DFT results

When CuZrTiO5 (No. 19) is calculated with r2SCAN, the modulus of rigidity is 66.2 GPa, the Young modulus is 174 GPa, the Poisson's ratio is 0.31, the D_calc is 5.30 g cm⁻³, the bulk modulus is 154 GPa and the universal anisotropic index is 0.50.
When Fe3TiO6 (No. 12) is calculated with r²SCAN+U, the modulus of rigidity is 70 GPa and the Young modulus is 177 GPa.
We ran r²SCAN+rVV10 on Ni2IrTe6 (No. 162) and found that its modulus of rigidity is 25.7 GPa, its Young modulus is 66.2 GPa, its Poisson's ratio is 0.29, its D_calc is 8.46 g cm⁻³, its bulk modulus is 44.6 GPa and its universal anisotropic index is 2.0.
We ran r2SCAN on AlReO4 (No. 12) and found that its modulus of rigidity is 146 GPa and its Young modulus is 370 GPa.
When ZnMnTeO6 (No. 163) is calculated with r²SCAN+U, the modulus of rigidity is 66.5 GPa, the Young modulus is 174 GPa, the Poisson's ratio is 0.31, the D_calc is 5.92 g cm⁻³, the bulk modulus is 143 GPa and the universal anisotropic index is 1.2.
When Nb2NiS4 (No. 58) is calculated with r2SCAN, the modulus of rigidity is 69.9 GPa, the Young modulus is 172 GPa, the Poisson's ratio is 0.23, the D_calc is 5.32 g cm⁻³, the bulk modulus is 104 GPa and the universal anisotropic index is 0.14.
When CdBeTe2 (No. 122) is calculated with r²SCAN+rVV10, the modulus of rigidity is 24.3 GPa, the Young modulus is 63.0 GPa, the Poisson's ratio is 0.29, the D_calc is 5.63 g cm⁻³, the bulk modulus is 50.7 GPa and the universal anisotropic index is 0.59.
When Co3RhIr12 (P4/mmm) is calculated with r2SCAN, the modulus of rigidity is 197 GPa, the Young modulus is 492 GPa, the Poisson's ratio is 0.25, the D_calc is 19.6 g cm⁻³, the bulk modulus is 327 GPa and the universal anisotropic index is 0.27.
We ran r2SCAN on Zr3BN (No. 63) and found that its modulus of rigidity is 93 GPa and its Young modulus is 236 GPa.
When ordered Y2Mg0.5Zn0.5Ru (No. 166) is calculated with r2SCAN, the modulus of rigidity is 28.7 GPa, the Young modulus is 77.2 GPa, the Poisson's ratio is 0.35, the D_calc is 6.22 g cm⁻³, the bulk modulus is 84.5 GPa and the universal anisotropic index is 0.00.
When ScMgNiPt (No. 216) is calculated with r2SCAN, the modulus of rigidity is 34.0 GPa, the Young modulus is 93.4 GPa, the Poisson's ratio is 0.38, the D_calc is 8.54 g cm⁻³, the bulk modulus is 125 GPa and the universal anisotropic index is 3.6.
When AgAlSiSe4 (I-4) is calculated with r²SCAN+rVV10, the modulus of rigidity is 17 GPa and the Young modulus is 44 GPa.
We ran r²SCAN+U on NiAuO2 (No. 166) and found that its modulus of rigidity is 50.3 GPa, its Young modulus is 137 GPa, its Poisson's ratio is 0.37, its D_calc is 10.3 g cm⁻³, its bulk modulus is 158 GPa and its universal anisotropic index is 2.0.
We ran r2SCAN on NaGe3P3 (No. 26) and found that its modulus of rigidity is 20.2 GPa, its Young modulus is 50.4 GPa, its Poisson's ratio is 0.24, its D_calc is 3.48 g cm⁻³, its bulk modulus is 30.1 GPa and its universal anisotropic index is 2.1.
When Pt3CuGa (No. 15) is calculated with r2SCAN, the modulus of rigidity is 45.6 GPa, the Young modulus is 128 GPa, the Poisson's ratio is 0.40, the D_calc is 16.7 g cm⁻³, the bulk modulus is 213 GPa and the universal anisotropic index is 9.2.
When Ca2Ir2Ga (No. 71) is calculated with r2SCAN, the modulus of rigidity is 43.1 GPa, the Young modulus is 113 GPa, the Poisson's ratio is 0.31, the D_calc is 8.70 g cm⁻³, the bulk modulus is 96.0 GPa and the universal anisotropic index is 0.74.